PET-OMat-S (machine-learned potential) gives SrPdPb3 (I4mm) a shear modulus (VRH average) of 6.24 GPa, a Young's modulus (Voigt–Reuss–Hill average) of 17.86 GPa, an elastic constant C11 of 55.44 GPa, an elastic constant C12 of 35.78 GPa, an elastic constant C13 of 37.09 GPa and an elastic constant C33 of 56.66 GPa.
PET-OMat-S (machine-learned potential) predicts that Sc4IrZn3 (P4/mmm) has a shear modulus (VRH average) of 42.64 GPa, a Young's modulus (Voigt–Reuss–Hill average) of 110.2 GPa, an elastic constant C11 of 159.8 GPa, an elastic constant C12 of 36.78 GPa, an elastic constant C13 of 71.15 GPa and an elastic constant C33 of 118.8 GPa.
DFT-PBEsol predicts that InAl3Sb2P2 (P3m1) has a shear modulus (VRH average) of 30.71 GPa, a Young's modulus (Voigt–Reuss–Hill average) of 79.05 GPa, an elastic constant C11 of 106.0 GPa, an elastic constant C12 of 43.74 GPa, an elastic constant C13 of 32.23 GPa and an elastic constant C33 of 129.3 GPa.
PET-OMat-S (machine-learned potential) predicts that SrMg2Ag (Cmcm) has a shear modulus (VRH average) of 12.49 GPa, a Young's modulus (Voigt–Reuss–Hill average) of 32.78 GPa, an isotropic Poisson ratio (VRH) of 0.313, a polycrystalline longitudinal sound velocity of 3.524 km/s, a S-wave velocity of the polycrystalline material of 1.840 km/s and a Debye temperature from elastic constants of 203.1 K.